A (110)-oriented surface of Na (space group #136) was studied in r²SCAN, where its surface formation energy equals 0.2 J m-2. When Na (bcc, Im-3m) is measured, the mean surface energy is 0.273 J/m² (polycrystal, ultrasonic measurement).
Within r2SCAN+rVV10, a (100)-oriented surface of MgCd₂Se₃ (space group #44) is found to have a surface formation energy of 0.5 J m-2.
A (110)-oriented surface of HfZrN₂ (space group #123) was studied in r²SCAN, where its surface formation energy equals 1.6 J m-2.
Within r2SCAN+rVV10, a (111)-oriented surface of Ca₃SnSe₄ (space group #123) is found to have a surface formation energy of 0.6 J m-2.
Within r2SCAN+rVV10, a (120)-oriented surface of Cu₂CdSiSe₄ (space group #31) is found to have a surface formation energy of 0.4 J m-2.
The (211) surface of Eu3InO (space group Pm-3m) was studied in r2SCAN+rVV10, where its surface formation energy equals 1.0 J m-2.
Within r²SCAN, a (111)-oriented surface of Y₂Ru₂O₇ pyrochlore (remark: may be polar) is found to have a surface formation energy of 1.3 J m-2.
A (101)-oriented surface of Sr₂Pd₅Sb₃ (space group #72) was studied in r²SCAN, where its surface formation energy equals 0.7 J m-2.
The (100) surface of MgRhSb (space group F-43m) was studied in GGA-PBEsol, where its surface formation energy equals 1.3 J m-2.
A (001)-oriented surface of Ru₂Si (space group #12) (terminated by Ru over Ru and Si) was studied in r²SCAN, where its surface formation energy equals 2.6 J m-2.
Within r²SCAN, a (010)-oriented surface of CdBeS₂ (space group #26) (terminated by S over Be) is found to have a surface formation energy of 0.5 J m-2.
Within GGA-PBEsol, a (001)-oriented surface of Rb₂PdH₂ (space group #139) (12.7 Å thick film) is found to have a surface formation energy of 0.1 J m-2.
Within r2SCAN+rVV10, a (0001)-oriented surface of Si₃Te₄ (space group #166) is found to have a surface formation energy of 0.2 J m-2.
The (001) surface of CePd2As2 (space group I4/mmm) (ending in half a plane of Ce over As) was studied in r²SCAN, where its surface formation energy equals 1.1 J m-2.
Within r2SCAN+rVV10, a (010)-oriented surface of C₂H₄LiO₅P (space group #14) (terminated by H over Li) is found to have a surface formation energy of 0.3 J m-2.
Within r²SCAN, a (103)-oriented surface of YMg₂In₃ (space group #47) is found to have a surface formation energy of 0.8 J m-2.